First-principles data

Q: What does DFT-r2SCAN give for CsCl-type cobalt monosilicide?
A: The unit cell volume is 21.11 Å³ and the number of atoms in the cell is 2.

Q: What does r2SCAN-L give for germanium disulfide [P4<sub>1</sub>2<sub>1</sub>2]?
A: The unit cell volume is 284.2 Å³ and the number of formula units Z is 4.

Task: estimate the DFT (LDA) result for ZnLi<sub>3</sub> [P6<sub>3</sub>/mmc].
Answer: unit cell volume (8 atoms) 120.7 Å³

Q: What does DFT-r2SCAN give for NaFeSn2O6 [C2/c] (remark: not the ground state)?
A: The unit cell volume is 553.6 Å³ and the number of formula units Z is 4.

Q: What does r2SCAN+rVV10 give for Y<sub>2</sub>As [Cmcm]?
A: The unit cell volume (Z = 4) is 305.8 Å³ and the volume per atom is 25.48 Å³.

Q: What does DFT-PBE give for LiNbO3-type lithium tantalate?
A: The unit cell volume (hexagonal axes) is 326.4 Å³ and the number of formula units Z is 6.

Q: What does DFT-r2SCAN give for PdNiP [P-62m]?
A: The unit cell volume (Z = 3) is 112.2 Å³.

Task: estimate the DFT-r2SCAN result for Cr<sub>4</sub>C<sub>3</sub>O [Cmmm].
Answer: unit cell volume (16 atoms) 147.3 Å³

Q: What does DFT-r2SCAN give for type-I clathrate Ba<sub>4</sub>Si<sub>23</sub>?
A: The unit cell volume is 1110 Å³ and the number of formula units Z is 2.

Q: What does DFT-r2SCAN give for Zr<sub>10</sub>ON<sub>10</sub> [R3m]?
A: The unit cell volume (hexagonal axes) is 762.3 Å³ and the number of formula units Z is 3.

Q: What does r2SCAN+rVV10 give for CdCuCsS<sub>2</sub> [P3m1]?
A: The unit cell volume (Z = 1) is 122.2 Å³ and the volume per atom is 24.45 Å³.

Task: estimate the DFT-r2SCAN result for VRh2 [Immm].
Answer: unit cell volume 81.18 Å³ and number of atoms in the cell 6

Task: estimate the DFT-r2SCAN result for VAlSi10C12 [P-42m].
Answer: unit cell volume (Z = 1) 253.4 Å³

Q: What does DFT-r2SCAN give for ilmenite-type manganese metastannate?
A: The unit cell volume (hexagonal axes) is 360.6 Å³ and the number of formula units Z is 6.

Q: What does DFT-r2SCAN give for ReNb<sub>5</sub> [Cmmm]?
A: The unit cell volume is 207.8 Å³ and the number of atoms in the cell is 12.

Q: What does r2SCAN+SOC give for AlPtW<sub>6</sub> [Pm-3]?
A: The unit cell volume (8 atoms) is 124.3 Å³.

Task: estimate the r2SCAN+rVV10 result for Al<sub>2</sub>TlAsO<sub>6</sub> [C2/m].
Answer: unit cell volume 273.4 Å³ and number of atoms in the cell 20

Q: What does MACE-MPA-0 (machine-learned potential) give for lanthanum aluminum germanide [P6/mmm]?
A: The unit cell volume is 147.9 Å³, the number of atoms in the cell is 6 and the volume per atom is 24.64 Å³.

Task: estimate the DFT-PBEsol result for CuGeNO [Pmc2<sub>1</sub>].
Answer: unit cell volume 105.0 Å³ and number of atoms in the cell 8

Q: What does DFT-r2SCAN give for W2MoN2 [R-3m]?
A: The unit cell volume (hexagonal axes) is 169.0 Å³ and the number of atoms in the cell is 15.

Q: What does r2SCAN+rVV10 give for BaHgSe2 [Pnma]?
A: The unit cell volume is 486.7 Å³, the number of atoms in the cell is 16 and the volume per atom is 30.42 Å³.

Q: What does DFT-r2SCAN give for GaAlBi2 [R3m]?
A: The unit cell volume (hexagonal axes) is 385.6 Å³ and the number of formula units Z is 3.

Task: estimate the DFT-r2SCAN result for HfNa<sub>2</sub>Br<sub>6</sub> [C2/m].
Answer: unit cell volume (18 atoms) 565.0 Å³ and volume per atom 31.39 Å³

Task: estimate the DFT-r2SCAN result for Ni<sub>2</sub>PtCo<sub>3</sub> [P2/m].
Answer: unit cell volume 70.00 Å³ and number of atoms in the cell 6